| Compound | Symmetry | Method | Result |
|---|---|---|---|
| tetragonal CaPtAgGa2 | P4/nmm | r2SCAN meta-GGA | unit cell volume (10 atoms) 196.3 Å³ |
| orthorhombic Ba2SrHf3O9 | Cmmm | PBEsol+U | volume of the conventional unit cell 424.5 Å³; number of formula units Z 2; volume per atom 14.15 Å³ |
| tetragonal La4IrZn3 | P4/mmm | r2SCAN meta-GGA | conventional cell volume 203.4 Å³; number of formula units Z 1; volume per atom 25.43 Å³ |
| hexagonal ZrPd2Sn | P63/mmc | optB86b-vdW | cell volume V 147.9 Å³; number of atoms in the cell 8 |
| monoclinic Ce2NOCl | P2/m | PET-OMat-S (machine-learned potential) | unit cell volume 197.6 Å³; number of atoms in the cell 10 |
| AlP | P42/mnm | DFT-LDA | volume of the unit cell (8 atoms) 167.6 Å³ |
| hexagonal KGaSi | P63/mmc | r²SCAN+rVV10 | volume of the unit cell (Z = 2) 159.4 Å³; volume per atom 26.57 Å³ |
| CsRhPtAs2 | I-4m2 | r2SCAN meta-GGA | volume of the unit cell 250.2 Å³; number of atoms in the cell 10 |